Computed values

With r2SCAN+rVV10, we obtain for orthorhombic RbNaTiO$_3$ (rubidium sodium titanium oxide) (Cmcm, orthorhombic) a ΔH$_f$ of -2.7 eV per atom.

Calculations on orthorhombic TiCr$_2$H$_6$ (titanium chromium hydride) (Immm, orthorhombic) with r2SCAN yield a volume of 7 Å³/atom.

With HSE06, we obtain for monoclinic Cs$_2$TiW$_3$O$_{12}$ (cesium titanium tungsten oxide) (Cm, monoclinic) a ΔH$_f$ of -2.4 eV per atom.

With PBEsol, we obtain for TiRu2Al (P4/mmm) a volume of 14 Å³/atom.

Calculations on hexagonal NaPbP (sodium lead phosphide) (P6$_3$mc, hexagonal) with r2SCAN+rVV10 yield a mass per unit volume of 5.45 g/cc, a ΔE vs. competing phases of 27 meV atom⁻¹ and a cohesive energy of the solid of 2.91 eV per atom.

With PBE, we obtain for cubic intermetallic TaVOs$_2$ (Fm$\bar{3}$m, cubic) a magnetic moment per atom of 0.0 μB per atom.

With PET-OMat-S (machine-learned potential), we obtain for a 2D sheet of trigonal SSeW (P$\bar{3}$m1, trigonal) (3 layers) (remark: doubtful: it includes the strain energy of another functional's geometry) an energy of cleavage of -0.2 J/m^2.

Calculations on tetragonal RbAgSe (rubidium silver selenide) (P4/nmm, tetragonal) with r2SCAN yield a mass per unit volume of 5.33 g/cc, a ΔE vs. competing phases of 15 meV atom⁻¹ and a cohesive energy of the solid of 2.83 eV per atom.

Calculations on Ni$_3$SiTa$_2$ Laves phase (no spin) with r2SCAN yield a mass per unit volume of 12.30 g/cc, a cohesive energy of the solid of 6.24 eV per atom and a N(E$_F$) of 1.203 per eV per atom.

With r2SCAN, we obtain for tetragonal ThNi$_2$Si$_2$ (thorium nickel silicide) (I4/mmm, tetragonal) a flat-surface solar absorptance of 45 %, a −ε$_1$/ε$_2$ at 633 nm of 0.06, an optical reflectivity at a wavelength of 633 nm of 51 %, a polarization contrast in reflectance at 633 nm of 16 points and a ratio of the second-largest to the largest principal plasma energy of 1.

With r2SCAN, we obtain for Nb2O5 (C2) a ΔH$_f$ of -2.9 eV per atom. When Nb2O5 (phase not stated) is measured, the formation enthalpy is -463.2 kcal/mol (298 K).

Calculations on tetragonal AlAs$_2$B (P$\bar{4}$m2, tetragonal) (+1% uniaxial strain along [100]) with PW91 yield a computed band gap of 0.6 eV.